{"formula": "CaIn₂S₄ (calcium indium sulfide)", "sg": "No. 166", "xc": "DFT-HSE06", "conventional cell volume (hexagonal axes) [Å³]": 565.1, "number of formula units Z": 3}
{"formula": "TaTlS₃", "sg": "No. 62", "xc": "vdW-DF-cx", "conventional cell volume (Z = 4) [Å³]": 449.6, "volume per atom [Å³]": 22.48}
{"formula": "FeO (iron(II) oxide)", "sg": "No. 15", "xc": "r2SCAN+U", "conventional cell volume [Å³]": 82.40, "number of atoms in the cell": 8}
{"formula": "ordered Sc₀.₄Ga₀.₄Al₀.₂N", "sg": "No. 119", "xc": "DFT-PBE", "conventional cell volume (20 atoms) [Å³]": 254.5, "volume per atom [Å³]": 12.73}